Within r2SCAN, La$_5$Bi$_2$O$_{12}$ (C2/m, no. 12) is found to have a unscreened plasma energy of free electrons of 1.28 eV, a least unscreened plasma energy over polarisations of 0.45 eV, a lowest plasmon of 0.98 eV, an interband onset of 2.75 eV, a width of clear window above plasmon of 1.76 eV and a sunlight absorbed by an opaque piece of 84 %.

Within r2SCAN, Y2CuAu4Ga3 (P-4m2) is found to have a states at the Fermi level of 0.50 per eV per atom.

Within r2SCAN, Ti$_2$W$_3$ (R$\bar{3}$m, no. 166) is found to have a log moment slope with log volume of 11.4 and a hydrostatic bulk modulus of 223 GPa.

Within r2SCAN, LaPdGeO (P4/nmm, no. 129) is found to have a volume of 18.9 Å³/atom.

La$_2$RuCu$_2$ (C2/m, no. 12) was studied in r2SCAN, where its colour CIELAB (L*) equals 80, its colour CIELAB (a*) equals -1, its colour CIELAB (b*) equals 2 and its colour CIELAB (C*) equals 3.

Cu$_2$InAlS$_4$ (I$\bar{4}$2m, no. 121) was studied in r2SCAN, where its elastic constant (C11) equals 109 GPa, its elastic constant (C12) equals 72.8 GPa, its elastic constant (C13) equals 66.6 GPa, its elastic constant (C33) equals 105 GPa, its elastic constant (C44) equals 43.0 GPa and its elastic constant (C66) equals 48.5 GPa.

Within r²SCAN+rVV10, C7H9NO6S (P-1) is found to have an electrons per atom (filled shells, N 2p) of 4.0, a band centre from the valence band top (filled shells, N 2p) of -7.12 eV, an electrons per atom (filled shells, S 3p) of 1.3 and a band centre from the valence band top (filled shells, S 3p) of -6.30 eV.

La$_2$ScIr$_4$As$_3$ (P$\bar{4}$m2, no. 115) was studied in r2SCAN, where its unscreened plasma energy of free electrons equals 2.23 eV, its least unscreened plasma energy over polarisations equals 1.98 eV, its lowest plasmon equals 15.10 eV, its sunlight absorbed by an opaque piece equals 54 %, its daylight through a 10 nm film equals 29 % and its width of hyperbolic range equals 0.00 eV.

Ba$_8$Sr$_{23}$RuO$_{32}$ (Pmmm, no. 47) was studied in r2SCAN, where its volume equals 18.2 Å³/atom.

K$_3$TlTi$_2$Nb$_2$Te$_8$ (P$\bar{3}$m1, no. 164) (double counting: fixed, bands: pbesol, kelvin: 600) was studied in PBEsol+DMFT at 600 K with a fixed double counting, paramagnetic, where its paramagnet's gap by DMFT equals 0.0 eV, its mass enhancement by DMFT equals 1.63, its electronic heat capacity coefficient γ by DMFT, per formula unit equals 37.6 mJ/(mol K²), its paramagnet's largest lasting local moment along one axis by DMFT equals 0.61 μB and its largest instantaneous local moment along one axis by DMFT equals 1.79 μB.

V(110) in contact with BeAl$_2$O$_4$(100) was studied in r²SCAN+rVV10 with HSE06 band edges, where its electron barrier equals 4.07 eV.

Within r2SCAN, the (110) MnFe$_3$PtB$_4$ surface (P4$_2$mc, no. 105) is found to have a surface energy of 1.93 J/m2.

Within HSE06, K$_2$FeIrO$_6$ (Fm$\bar{3}$m, no. 225) is found to have a theoretical band gap of 0.00 eV.

BaMgF$_4$ (barium magnesium tetrafluoride) (Cmc2$_1$, no. 36) was studied in r²SCAN+rVV10, where its density equals 4.63 g/cm³, its energy above competing phases equals 8 meV/atom and its cohesive energy equals 5.33 eV/atom. Experiment gives it a density of 4.539 g/cm³ (orthorhombic, 293 K, X-ray density).

LaCoCuAl$_5$ (Imm2, no. 44) was studied in r2SCAN, where its plasma frequency equals 4.35 eV, its rms Fermi velocity equals 5.85 ×10⁵ m/s, its resistivity times mean free path equals 16.2 ×10⁻¹⁶ Ω m², its lowest plasma frequency equals 3.92 eV, its highest plasma frequency equals 4.68 eV and its resistivity times mean free path along best axis equals 13.3 ×10⁻¹⁶ Ω m².

Na$_2$LiPdF$_6$ (P2$_1$/c, no. 14) was studied in r²SCAN shifted to the HSE06 gap, where its onset of direct absorption at 1 per μm equals 2.87 eV, its theoretical onset above band gap equals 0.07 eV, its onset of direct absorption at 10 per μm equals 5.62 eV, its direct absorption at 589 nm equals 0.00 per μm and its efficiency of an ideal solar cell 0.5 μm thick by direct absorption equals 2.7 %.

Within PET-OMAD-S (machine-learned potential), TaPt$_2$Cu (I4/mmm, no. 139) is found to have a shear modulus (Hill average) of 89.88 GPa, a Young's modulus (Hill average) of 239.7 GPa, an elastic constant C11 of 299.3 GPa, an elastic constant C12 of 219.0 GPa, an elastic constant C13 of 187.0 GPa and an elastic constant C33 of 373.4 GPa.

Sn$_2$SbO$_6$ (P4$_2$/mnm, no. 136) was studied in r2SCAN, where its interband ε2 (3 eV) equals 0.51 and its interband ε2 (5 eV) equals 1.0.

Y2Ni3RhAs4 (P-4m2) was studied in r2SCAN, where its colour CIELAB (L*) equals 77, its colour CIELAB (a*) equals -1, its colour CIELAB (b*) equals 3 and its colour CIELAB (C*) equals 4.

Within r2SCAN, Ta$_4$VRu$_5$ (P4/mmm, no. 123) is found to have a states at Fermi level with spin-orbit coupling of 0.88 per eV per atom and a cohesive energy with spin-orbit coupling of 6.86 eV/atom.

K$_2$NaAlP$_2$ (Ibam, no. 72) (at T = 300 K) was studied in r²SCAN+rVV10, where its median speed (heat carriers along the worst direction) equals 1.8 km/s and its median lifetime (heat carriers along the worst direction) equals 9.8 ps.

CeAs$_2$P$_3$ (P2$_1$/m, no. 11) was studied in r2SCAN, where its net magnetic moment equals 0.00 μB/atom.

Within r²SCAN+rVV10, the Cu$_3$Sn(100) [Pmmn]/AgYTe$_2$(100) [P$\bar{4}$2$_1$m] interface is found to have a shortest distance across of 2.54 Å and an interface dipole of -0.66 eV.

Within r2SCAN, Na2LiRhH6 (P-3m1) is found to have a shear modulus of 14.3 GPa, a Young's modulus of 35.0 GPa, a Poisson ratio of 0.22, a density of 2.33 g/cm³, a hydrostatic bulk modulus of 20.9 GPa and a universal anisotropy index of 3.4.

Ba$_3$Sr$_{12}$La (P4/mmm, no. 123) was studied in r2SCAN, where its electrons per atom (filled shells, Ba 5p) equals 6.0, its band centre from the Fermi level (filled shells, Ba 5p) equals -14.65 eV, its electrons per atom (filled shells, La 5d) equals 2.8, its band centre from the Fermi level (filled shells, La 5d) equals -0.63 eV and its electrons per atom (filled shells, La 4f) equals 0.032.

C$_{18}$H$_{12}$Cl$_2$N$_2$O$_4$ (P$\bar{1}$, no. 2) was studied in r²SCAN+rVV10 shifted to the HSE06 gap, where its refractive index at long wavelengths equals 2.02, its electronic permittivity equals 4.06, its refractive index at 589 nm equals 2.18, its birefringence at long wavelengths equals 0.677, its birefringence at 589 nm equals 0.847 and its onset of direct absorption at 1 per μm equals 1.93 eV.

Nb$_3$PoBr$_7$ (P3m1, no. 156) was studied in r²SCAN+rVV10, where its distance to the next valence band equals 0.00 eV.

A S$_\text{O}$ center in γ-tellurium(IV) oxide (Wyckoff position 4a (0.17, 0.25, 0.22)) was studied in HSE06, where its transition level above valence band (+3/+2) equals 1.06 eV, its transition level below conduction band (+3/+2) equals 3.18 eV, its transition level above valence band (+2/0) equals 1.47 eV and its transition level below conduction band (+2/0) equals 2.77 eV.

PtS$_2$ (platinum(IV) sulfide) (R$\bar{3}$m, no. 166) was studied in r²SCAN+rVV10, where its nearest neighbours (Pt–S) equals 2.39 Å.

inverse Heusler Fe$_2$RuGe was studied in r2SCAN, where its plasma frequency equals 4.94 eV, its rms Fermi velocity equals 4.53 ×10⁵ m/s, its resistivity times mean free path equals 10.5 ×10⁻¹⁶ Ω m² and its spin polarisation of current equals 37 %.

MgPd$_3$ (Pmmn, no. 59) (external pressure of 6 GPa) was studied in r2SCAN, where its volume equals 14.7 Å³/atom.

Within HSE06 + SOC, electrons as charge carriers in spinel zinc indate is found to have a Seebeck coefficient at 900 K (doping 1e+18 per cm³) of -453 μV/K, a Seebeck coefficient at 900 K (doping 1e+19 per cm³) of -259 μV/K and a Seebeck coefficient at 900 K (doping 1e+20 per cm³) of -98 μV/K.